At the r²SCAN level, CoNiSi (Pnma) shows a cobalt phonon band centre of 212 cm-1, a nickel phonon band centre of 215 cm-1 and a silicon phonon band centre of 321 cm-1.